Computed values

When Ag2MnInF7 (No. 74) is calculated with PBE+U, the net moment per formula unit is 0.00 μB.
When chalcopyrite magnesium silicon arsenide is calculated with r2SCAN0, the net moment per formula unit is 0.00 μB.
When WOs3 (No. 194) is calculated with r²SCAN, the net moment per formula unit is 0.00 μB.
When NaCaIn4N4 (No. 10) is calculated with r2SCAN+rVV10 (remark: the magnetic order is undecided), the net moment per formula unit is 0.00 μB.
When Ti16Os16Ir16Ga15Ge (No. 217) is calculated with r²SCAN, the net moment per formula unit is 0.00 μB.
We ran r²SCAN on Ce3NiSi3 (No. 44) and found that its net moment per formula unit is 3.56 μB.
We ran r2SCAN+D3 on Ni2NbAl (Fm-3m) and found that its net moment per formula unit is 0.00 μB.
When Bi3Ge5BPoO18 (No. 1) is calculated with r2SCANh, the net moment per formula unit is 0.00 μB.
We ran vdW-DF2 on Sc5Ga3 (No. 193) and found that its net moment per formula unit is 0.00 μB.
We ran GGA-PBEsol on Co2Cu4Al (No. 8) (remark: another spin order may be lower) and found that its net moment per formula unit is 2.84 μB.
We ran r²SCAN on FeTi2Si2 (P4/mbm) (remark: other calculations of this phase find no net moment) and found that its net moment per formula unit is 1.90 μB.
We ran HSE06 on iron monosilicide (FeSi) (No. 216) (remark: another spin order may be lower) and found that its net moment per formula unit is 2.45 μB.